With HSE06@PBE, we obtain for SnSi7 (P-4m2) a computed VBM–CBM gap of 0.79 eV. Calculations on bismuth monochloride (C2/m) with r2SCAN+rVV10 yield an electron density-of-states effective mass of 0.51 m_e, a m*e along the lightest axis of 0.14 m_e, a maximum directional electron effective mass of 2.98 m_e, an energy separation to the next conduction band at the CBM of 0.55 eV, a m*_DOS,h of 0.53 m_e and a mh* along the lightest direction of 0.21 m_e. With DFT (r2SCAN), we obtain for CsTlAgF6 (I-4m2) an enthalpy of formation of -2.00 eV per atom. With HSE06@PBE, we obtain for A-lanthana (biaxially strained by -2.4% in the (0001) plane) a computed minimum direct band gap of 5.811 eV. When La2O3 (C-form, Ia-3) is measured, the optical gap is 5.6 eV (film, onset of strong absorption, UV absorption edge).